Calculated properties

1. Sr3MgIn2 (Cmmm): r²SCAN interband ε2 at 0.5 eV 32, interband ε2 at 0.75 eV 12, interband ε2 at 1 eV 12, interband ε2 at 1.25 eV 15, interband ε2 at 1.5 eV 15, interband ε2 at 2 eV 14